Simulation summary

r²SCAN predicts that Cs2CaOsH6 (space group Fm-3m) has a volume of the conventional unit cell (Z = 4) of 607.6 Å³ and a volume per atom of 15.19 Å³. GFN1-xTB (tight binding) predicts that B3P2As (space group Cmc21) has a conventional cell volume (24 atoms) of 296.1 Å³. r²SCAN gives Ag3TlGa2Se6 (space group I-4) a volume of the conventional unit cell (48 atoms) of 1263 Å³ and a volume per atom of 26.31 Å³. r²SCAN gives ZrSe2 (space group P42/nmc) a unit cell volume (6 atoms) of 144.8 Å³. r2SCAN+D4 gives TeS2 (space group C2) a cell volume V of 165.1 Å³, a number of formula units Z of 2 and a volume per atom of 27.52 Å³. PBEsol+D3 gives Mg2SnZnO4 (space group Pmm2) a unit-cell volume (8 atoms) of 93.59 Å³ and a volume per atom of 11.70 Å³. r²SCAN gives AuZr15O32 (space group I-42m) a cell volume of 1088 Å³ and a number of formula units Z of 2. r2SCAN+rVV10 gives NaBaInS3 (space group Cmcm) a unit cell volume of 609.1 Å³ and a number of atoms in the cell of 24. LDA gives MgTa2N3 (space group P63/mcm) a cell volume of 237.4 Å³ and a number of atoms in the cell of 24. MACE-MPA-0 (machine-learned potential) predicts that BaPtBiO6 (space group P312) has a cell volume (Z = 1) of 155.5 Å³. r2SCAN+D3(BJ) predicts that Al4Te2SeS (space group R3m) has a unit-cell volume (hexagonal axes) of 649.2 Å³ and a number of formula units Z of 3. r²SCAN predicts that Y4ScPd2Cd (space group I4/mcm) has a unit cell volume (Z = 4) of 810.6 Å³. r2SCAN+rVV10 gives GeSe3S (space group Ama2) a unit cell volume of 553.8 Å³, a number of atoms in the cell of 20 and a volume per atom of 27.69 Å³. r²SCAN gives YMn2Cm2O4NCl2 (space group P-4m2) a volume of the conventional unit cell (12 atoms) of 200.9 Å³. PET-MAD-S 1.6 (machine-learned potential) gives YSc2InN (space group P4/mmm) a unit cell volume (Z = 1) of 97.05 Å³ and a volume per atom of 19.41 Å³. vdW-DF-C09 gives GaSb (space group P42/mnm) a unit cell volume of 248.1 Å³ and a number of formula units Z of 4.